Calculated properties

According to r²SCAN+rVV10, Cs3Ag2I2Br3 [I4/mmm] has a m* of holes parallel to the (001) plane of 0.39 m_e.

According to r²SCAN+rVV10, C6H4Cl2N2Ni [Pnma] has a mh* (∥ b) of 0.72 m_e.

At the r²SCAN+rVV10 level, K2ThSb2O6 [P-3m1] shows a m* of holes parallel to the (001) plane of 3.4 m_e and an effective hole mass along the crystallographic c axis of 1.7 m_e.

At the r²SCAN+rVV10 level, C6H8Cl2N2O2Zn [Pc] shows a hole effective mass at 30° from [101] of 4.7 m_e, a mh* (∥ b) of 4.8 m_e and a hole effective mass at 8° from [10−1] of 14 m_e.